orthorhombic TiHfLaKO$_{6}$ (space group Pmm2, no. 25) was studied in MACE-MPA-0 (machine-learned potential), where its unit-cell volume (Z = 2) equals 266.5 Å³. MnNi5Sb (space group P4/mmm) was studied in r2SCAN, where its unit cell volume (Z = 1) equals 91.42 Å³. Within PET-OMAD-S (machine-learned potential), LaWO4 (space group C2/c) is found to have a conventional cell volume of 328.9 Å³ and a number of formula units Z of 4. trigonal MnRhAsBi (space group P3m1, no. 156) was studied in PET-OMat-S (machine-learned potential), where its volume of the unit cell equals 78.56 Å³, its number of atoms in the cell equals 4 and its volume per atom equals 19.64 Å³. Within PBE+U, orthorhombic Co$_{2}$Sr$_{2}$O$_{5}$ (space group Pbam, no. 55) is found to have a conventional cell volume of 229.0 Å³ and a number of formula units Z of 2. PdNiGe (space group Pmn21) was studied in PET-OMat-S (machine-learned potential), where its conventional cell volume (12 atoms) equals 166.0 Å³ and its volume per atom equals 13.84 Å³. tetragonal AgCuSr$_{2}$ (space group P4/mmm, no. 123) was studied in PET-OMAD-S (machine-learned potential), where its unit-cell volume equals 107.2 Å³ and its number of atoms in the cell equals 4. Within r2SCAN+rVV10, tetragonal In$_{2}$CuLiTe$_{4}$ (space group I-4, no. 82) is found to have a unit cell volume of 497.1 Å³, a number of atoms in the cell of 16 and a volume per atom of 31.07 Å³. Within PBEsol, hexagonal PtCaGe (space group P6$_{3}$/mmc, no. 194) is found to have a cell volume V (6 atoms) of 122.5 Å³. monoclinic In$_{2}$Li$_{2}$GeS$_{6}$ (space group Cc, no. 9) was studied in PBE0, where its volume of the conventional unit cell (44 atoms) equals 1016 Å³ and its volume per atom equals 23.09 Å³. Within r2SCAN, monoclinic CuSc$_{4}$SeS$_{2}$ (space group P2/m, no. 10) is found to have a cell volume of 149.5 Å³ and a number of formula units Z of 1. Within PBEsol, orthorhombic Al$_{3}$LiSi$_{6}$ (space group Pmma, no. 51) is found to have a unit cell volume of 367.8 Å³ and a number of formula units Z of 2. Within AM05, monoclinic Ga$_{2}$Li$_{2}$SeTe$_{3}$ (space group C2, no. 5) is found to have a cell volume V (16 atoms) of 451.2 Å³. Within PET-MAD-S 1.6 (machine-learned potential), orthorhombic Bi$_{2}$HfSrSb$_{2}$ (space group Aem2, no. 39) is found to have a volume of the unit cell (24 atoms) of 722.2 Å³. orthorhombic CoLiSCl (space group I2$_{1}$2$_{1}$2$_{1}$, no. 24) was studied in r2SCAN, where its conventional cell volume equals 321.4 Å³ and its number of atoms in the cell equals 16. D019 Ir$_{3}$W was studied in PET-OMAD-S (machine-learned potential), where its volume of the conventional unit cell (Z = 2) equals 114.3 Å³. Within r2SCAN+D3(BJ), monoclinic InBiTe$_{3}$ (space group Cm, no. 8) is found to have a cell volume V of 331.9 Å³ and a number of formula units Z of 2. orthorhombic Au$_{2}$ScHgSi$_{2}$ (space group Amm2, no. 38) was studied in HSE06, where its unit cell volume equals 220.1 Å³, its number of atoms in the cell equals 12 and its volume per atom equals 18.34 Å³. Within PBE, monoclinic Zn$_{3}$CuO$_{4}$ (space group Cm, no. 8) is found to have a unit cell volume (Z = 2) of 196.8 Å³ and a volume per atom of 12.30 Å³. Within HSE06, Ba3GeO4 (space group P4/mmm) is found to have a unit cell volume of 156.3 Å³ and a number of formula units Z of 1. Within r2SCAN+rVV10, rhombohedral GaRhBa$_{2}$ (space group R3m, no. 160) is found to have a unit cell volume (hexagonal axes, 12 atoms) of 438.1 Å³ and a volume per atom of 36.51 Å³. rhombohedral YAuO$_{2}$ (space group R-3m, no. 166) was studied in PBEsol, where its unit cell volume (hexagonal axes, 12 atoms) equals 194.0 Å³. Within r2SCAN, RaNbO3 (space group P63/mmc) is found to have a unit-cell volume (20 atoms) of 302.2 Å³. orthorhombic GaInB$_{2}$Sb$_{4}$ (space group Amm2, no. 38) was studied in HISS, where its cell volume equals 383.6 Å³ and its number of formula units Z equals 2.